Simulation summary

* Na6AgAuO2 (Fm-3m): r²SCAN unit cell volume (40 atoms) 758.2 Å³, volume per atom 18.96 Å³